[DFT-r2SCAN] Ca4PtAgAu2 [R-3m]: bulk modulus = 55 GPa
[r²SCAN+rVV10] Cd2SiS4 [I-4]: formation energy = -0.8 eV per atom
[DFT-r2SCAN] ZrRh6Si4 [P-6m2]: interband ε2 (0.5 eV) = 33, interband ε2 (0.75 eV) = 38, interband ε2 (1 eV) = 29, interband ε2 (1.25 eV) = 20, interband ε2 (1.5 eV) = 28, interband ε2 (2 eV) = 21
[r²SCAN+rVV10] tantalum diselenide [R-3m], (10-110) slab, terminated by half a plane of Se over Ta: tensile surface stress averaged over directions = 0.3 N/m
[DFT-r2SCAN] CaZnSi3O8 [P-1], neutral Ca vacancy (V_Ca), Ca-rich regime: formation energy = 11.2 eV
[r²SCAN+rVV10] orthorhombic Bi2SiO5(100) with a cubic CoSi2(110) overlayer: shortest distance across = 1.65 Å
[DFT-r2SCAN] V2WOs [Fm-3m]: plasma frequency = 4.43 eV, rms Fermi velocity = 4.56 ×10⁵ m/s, resistivity times mean free path = 12.6 ×10⁻¹⁶ Ω m²
[DFT-r2SCAN] LaZrTa3O11 [C2]: elastic constant (C46) = -1.4 GPa